Formula & Symmetry & Method & Result \\
\hline
monoclinic SrHfGe$_2$O$_7$ & No. 5 & r2SCAN meta-GGA & shear modulus 55.2 GPa; Young's modulus 144 GPa; Poisson ratio 0.30; density 5.73 g/cm³; hydrostatic bulk modulus 116 GPa; universal anisotropy index 1.3 \\
tetragonal Sr$_2$Rh$_4$GeSb$_3$ & No. 115 & r2SCAN meta-GGA & shear modulus 29.6 GPa; Young's modulus 80.7 GPa; Poisson ratio 0.36; density 8.01 g/cm³; hydrostatic bulk modulus 95.7 GPa; universal anisotropy index 1.3 \\
orthorhombic ordered Hg$_{0.25}$Zn$_{0.75}$O & No. 31 & r2SCAN meta-GGA & shear modulus 29 GPa; Young's modulus 81 GPa \\
Nb2Mn3Ir & P63/mmc & r2SCAN meta-GGA & shear modulus 104 GPa; Young's modulus 259 GPa; Poisson ratio 0.24; density 10.1 g/cm³; hydrostatic bulk modulus 164 GPa; universal anisotropy index 0.05 \\
rhombohedral Sc$_4$NiRu$_2$Sn & No. 166 & r2SCAN meta-GGA & shear modulus 44.5 GPa; Young's modulus 119 GPa; Poisson ratio 0.34; density 6.61 g/cm³; hydrostatic bulk modulus 122 GPa; universal anisotropy index 0.62 \\
hexagonal Y$_3$FeGa$_3$Sn$_2$ & No. 189 & r2SCAN meta-GGA & shear modulus 43.1 GPa; Young's modulus 108 GPa; Poisson ratio 0.25; density 6.53 g/cm³; hydrostatic bulk modulus 72.8 GPa; universal anisotropy index 0.76 \\
triclinic Ni$_4$TaNb$_3$Sb$_4$O$_{24}$ & No. 1 & r2SCAN+U & shear modulus 79 GPa; Young's modulus 205 GPa \\
rhombohedral Pd$_2$CuSi$_4$ & No. 166 & r2SCAN meta-GGA & shear modulus 37.3 GPa; Young's modulus 103 GPa; Poisson ratio 0.38; density 6.08 g/cm³; hydrostatic bulk modulus 141 GPa; universal anisotropy index 1.5 \\
ε-Au$_3$In & - & r2SCAN meta-GGA & shear modulus 18.5 GPa; Young's modulus 52.9 GPa; Poisson ratio 0.43; density 15.9 g/cm³; hydrostatic bulk modulus 123 GPa; universal anisotropy index 1.2 \\
zabuyelite (Li2CO3) & C2/c & r2SCAN meta-GGA & shear modulus 27 GPa; Young's modulus 71 GPa \\
tetragonal CrB & - & r2SCAN meta-GGA & shear modulus 244 GPa; Young's modulus 562 GPa \\
monoclinic Hf$_3$Zr$_3$O$_{10}$Se$_2$ & No. 7 & r2SCAN meta-GGA & shear modulus 95 GPa; Young's modulus 240 GPa \\
orthorhombic LiFePtO$_4$ & No. 74 & r2SCAN+U & shear modulus 57.4 GPa; Young's modulus 149 GPa; Poisson ratio 0.29; density 6.92 g/cm³; hydrostatic bulk modulus 120 GPa; universal anisotropy index 0.27 \\
orthorhombic Mo$_2$CoB$_2$ & No. 71 & r2SCAN meta-GGA & shear modulus 211 GPa; Young's modulus 521 GPa; Poisson ratio 0.23; density 8.93 g/cm³; hydrostatic bulk modulus 327 GPa; universal anisotropy index 0.11 \\
tetragonal AgInSiS$_4$ & No. 82 & r2SCAN meta-GGA & shear modulus 14.8 GPa; Young's modulus 39.3 GPa; Poisson ratio 0.33; density 3.71 g/cm³; hydrostatic bulk modulus 37.2 GPa; universal anisotropy index 1.1 \\
tetragonal Rb$_2$MnBr$_4$ & No. 139 & r2SCAN+U+rVV10 & shear modulus 8.5 GPa; Young's modulus 22.5 GPa; Poisson ratio 0.32; density 3.82 g/cm³; hydrostatic bulk modulus 21.0 GPa; universal anisotropy index 1.6 \\